MS0 run on lead silicide (Pb5Si3) (No. 8) finished: computed Eg = 0.0 eV
HSE06 hybrid DFT run on Si2GeSn (Fmm2) finished: computed Eg = 0.4 eV
r2SCAN meta-GGA run on lithium gallium aluminum selenide (Li2GaAlSe4) (No. 82) finished: computed Eg = 3.1 eV
r2SCAN meta-GGA run on La-Ir compound La7Ir3 (No. 186), Vac_La^{0} (site 1 of 3), 40-atom supercell, Ir-rich conditions finished: formation enthalpy = 1.7 eV
r²SCAN with HSE06 band edges run on Ca-Pb compound Ca2Pb (No. 62), Sb_Pb, defect formation energy minimized over growth conditions (remark: further charges may be stable) finished: formation energy in the +1 charge state with the Fermi level at the valence band maximum = 0.04 eV, formation energy in the 0 charge state with the Fermi level at the valence band maximum = 0.39 eV
MACE-MPA-0 (machine-learned potential) run on Ti-Nb-Pd compound TiNbPd4 (No. 12) finished: ΔEf = -0.5 eV atom⁻¹
r2SCAN meta-GGA run on Ni-Pd-Pt compound NiPd6Pt (No. 123) finished: N(EF) including spin-orbit coupling = 1.30 per eV per atom
r2SCAN meta-GGA run on Y4RuIr2 (R-3m) finished: stiffness coefficient c11 = 153 GPa, stiffness coefficient c12 = 77.5 GPa, stiffness coefficient c13 = 85.9 GPa, stiffness coefficient c33 = 140 GPa, stiffness coefficient c44 = 57.0 GPa, stiffness coefficient c14 = 19.9 GPa
r2SCAN meta-GGA run on niobium tin boride (Nb5SnB2) (No. 140) finished: N(EF) including spin-orbit coupling = 0.42 per eV per atom
r2SCAN meta-GGA run on CaLa2RuO6 (P21/c) finished: average atomic basin volume of calcium from Bader analysis = 10.7 Å^3, average atomic basin volume of lanthanum from Bader analysis = 18.3 Å^3, average atomic basin volume of ruthenium from Bader analysis = 10.6 Å^3, average atomic basin volume of oxygen from Bader analysis = 13.2 Å^3
r2SCAN meta-GGA run on scandium copper sulfide (Sc3CuS) (No. 63), (100) facet, terminated by Sc3CuS over Sc3CuS finished: mean in-plane tensile surface stress = 0.9 N/m
PET-OMAD-S (machine-learned potential) run on indium gallium phosphide (In2Ga3P5) (No. 160) finished: C44 = 31.60 GPa, polycrystalline Poisson's ratio ν (Hill average) = 0.281, HV (empirical estimate) = 5.508 GPa, longitudinal sound velocity vl (polycrystalline) = 5.198 km/s, transverse elastic wave velocity in the polycrystal = 2.866 km/s, Debye temperature from elastic constants = 338.3 K
r²SCAN+rVV10 run on Ba8Sb4OF2 (No. 139) finished: ab-plane effective electron mass = 0.40 m₀
r2SCAN meta-GGA run on NiIr4ZnGa2 (P4/mmm) finished: average atomic basin volume of nickel from Bader analysis = 9.4 Å^3, average atomic basin volume of iridium from Bader analysis = 17.3 Å^3, average atomic basin volume of zinc from Bader analysis = 9.3 Å^3, average atomic basin volume of gallium from Bader analysis = 9.6 Å^3
r²SCAN+D3 run on Cu-Hg compound CuHg3 (No. 193) finished: V/N = 21 A^3/atom
r²SCAN + spin-orbit coupling run on trippkeite CuAs2O4 finished: Cu orbital moment for magnetization along the c axis = 0.026 μB, Cu orbital moment for magnetization along the a axis = 0.053 μB
r²SCAN+rVV10 shifted to the HSE06 gap run on C17H14O3S2 (No. 2) finished: optical absorption edge at 1 μm⁻¹ (direct transitions only) = 3.77 eV, computed excess of the optical onset over the energy gap = 0.11 eV, optical absorption edge at 10 μm⁻¹ (direct transitions only) = 3.77 eV, coefficient of direct absorption for 589 nm light = 0.00 per μm, ideal solar conversion efficiency of a 0.5 micron thick PV cell without phonon-assisted absorption = 0.3 %
PBE0 run on sinoite (Si2N2O), Al_Si–H_i finished: complex binding energy ((Al_Si-H_i)^{+1} formed from Al_Si^{0} + H_i^{+1}, positive if bound) = 0.49 eV, complex binding energy ((Al_Si-H_i)^{0} formed from Al_Si^{-1} + H_i^{+1}, positive if bound) = 1.24 eV, complex binding energy ((Al_Si-H_i)^{-2} formed from Al_Si^{-1} + H_i^{-1}, positive if bound) = -0.63 eV
GGA-PBEsol run on SrCu2GeSe4 (No. 154), fixed SrCu2GeS4 cell finished: photon energy at which the absorption coefficient reaches 10 μm⁻¹ = 1.698 eV, spectral reflectance at 589 nm = 36.49 %, refractive index at a wavelength of 589 nm = 3.640, extinction coefficient k at 589 nm = 1.182, refractive index at a wavelength of 193 nm = 1.978, extinction coefficient k at 193 nm = 1.954
r2SCAN meta-GGA run on PdP3 (Im-3) finished: phonon-limited resistivity at 300 K along the most conductive direction (r2SCAN, with any spin-orbit correction) = 92.11 micro-ohm cm
r²SCAN+rVV10 run on lanthanum bismuth nitride (La4Bi2N) (No. 139) finished: unscreened Drude plasma energy = 2.78 eV, unscreened plasma energy (minimum over polarisation directions) = 2.23 eV, position of the lowest plasmon resonance = 10.88 eV, fraction of incident sunlight absorbed by an opaque specimen = 59 %, visible light transmittance of a 10 nm film = 43 %, energy width ΔE of the hyperbolic window = 0.00 eV
r²SCAN with HSE06 band edges run on TeO3 (R-3c), O vacancy finished: trap level Et − Ev (+2/+1) = 1.97 eV, trap depth Ec − Et (+2/+1) = 0.97 eV, trap level Et − Ev (+1/0) = 2.04 eV, trap depth Ec − Et (+1/0) = 0.89 eV, trap level Et − Ev (0/-1) = 2.65 eV, trap depth Ec − Et (0/-1) = 0.28 eV
r2SCAN meta-GGA run on Zr-Cu-Ag compound ZrCuAg2 (No. 25) finished: absorptive part of the interband relative permittivity at 0.5 eV = 82, absorptive part of the interband relative permittivity at 0.75 eV = 75, absorptive part of the interband relative permittivity at 1 eV = 60, absorptive part of the interband relative permittivity at 1.25 eV = 36, absorptive part of the interband relative permittivity at 1.5 eV = 25, absorptive part of the interband relative permittivity at 2 eV = 16
r²SCAN + spin-orbit coupling run on lanthanum iridium boride (LaIr4B4) (No. 86) (remark: The undoped crystal's own electrons and holes change the coefficient by 10 μV/K or more up to 10²¹ per cm³ at 300 K, up to 10²¹ at 600 K and up to 10²¹ at 900 K, and the second set's often at heavier doping and lower temperature too. Those values, of which some even have their sign reversed, hang on the overlap, and on giving electrons and holes the same relaxation time. r2SCAN can close a real gap. HSE06 gives these bands no gap) finished: intrinsic Seebeck coefficient along the a axis at 300 K = -31 uV/K, intrinsic Seebeck coefficient along the a axis at 600 K = -49 uV/K, intrinsic Seebeck coefficient along the a axis at 900 K = -55 uV/K, Sc (undoped, 300 K) = 18 uV/K, Sc (undoped, 600 K) = 31 uV/K, Sc (undoped, 900 K) = 42 uV/K
GGA-PBEsol run on Ba-Ni-Ga compound BaNi2Ga2 (No. 12) finished: softest optical mode frequency at q = 0 (negative if unstable) = 32.05 cm⁻¹
SevenNet-0 (machine-learned potential) run on SrTeH6 (No. 12) finished: ΔEf = 0.2 eV atom⁻¹
HSE06+D3(BJ) run on HgSbAs (P3m1) (remark: doubtful: it includes the strain energy of another functional's geometry) finished: ΔE relative to R3m = -35.55 meV per atom
r2SCAN meta-GGA run on LiLa4AuO8 (Cmmm) finished: bulk modulus = 124 GPa
r2SCAN meta-GGA run on nickel sulfide (Ni2S3) (No. 167) finished: Ni 3d contribution to N(EF) in states per eV per Ni atom = 0.42, S 3p contribution to N(EF) in states per eV per S atom = 0.25
r2SCAN meta-GGA run on gold indium oxide (AuInO2) (No. 166) finished: ΔEf = -1.2 eV atom⁻¹
r2SCAN meta-GGA run on Cs2OsO5 (Fmm2), (111) surface finished: surface energy γ = 0.1 J/m^2
MACE-MPA-0 (machine-learned potential) run on LiScPb2O6 (R3) finished: softest optical mode frequency at q = 0 (negative if unstable) = 107.0 cm⁻¹